{"formula": "Co2NiAl3", "sg": "P4/mmm", "xc": "r2SCAN + spin-orbit coupling", "magnetic anisotropy constant [MJ/m³]": 0.041, "magnetic anisotropy energy [meV per magnetic atom]": 0.0089}
{"formula": "Ca2 Mn1 Te3", "sg": "Cmcm, #63", "xc": "r2SCAN + spin-orbit coupling", "magnetic anisotropy constant [MJ/m³]": 0.18, "magnetic anisotropy energy [meV per magnetic atom]": 0.20}